Computed values

r2SCAN+U gives Sr2FeCrO5 (No. 46) a highest magnetic moment on any atom of 3.68 Bohr magnetons, a saturation magnetic polarisation Js of 0.00 T and a FM stabilisation energy against the most favourable competing order of -130.3 meV per magnetic atom.

PBEsol+SOC predicts that Gd3MoO6 (R-3) (remark: doubtful) has a net spin moment of 2.09 μB per atom.